DFT results

calcium chromium oxide (CaCr2O4) [Pnma, No. 62] | r2SCAN+U | vibrational entropy S_vib at T = 50 K: 2.1 J/(mol K) | vibrational entropy S_vib at T = 100 K: 14.0 J/(mol K) | vibrational entropy S_vib at T = 200 K: 58.1 J/(mol K) | vibrational entropy S_vib at T = 298 K: 102.9 J/(mol K) | vibrational entropy S_vib at T = 600 K: 206.5 J/(mol K) | vibrational entropy S_vib at T = 1000 K: 291.2 J/(mol K); vs experimental value: CaCr2O4 (phase not stated): standard entropy 125.23 J/(mol K) (298 K)
scandium cobalt carbide (ScCoC2) [P4/nmm, No. 129] | r2SCAN, quasi-harmonic to first order, at constant pressure, with the electrons' part, if any | CP (r²SCAN, T = 300 K): 73.2 J/(mol K)